Crystal	Symmetry	Method	Result
PbSi5C6	Pmm2, no. 25	PET-OMAD-S (machine-learned potential)	conventional cell volume (12 atoms) 136.7 Å³
cesium cobalt fluoride (Cs3CoF6)	Fm-3m, no. 225	r²SCAN+U	volume of the conventional unit cell 837.2 Å³; number of atoms in the cell 40; volume per atom 20.93 Å³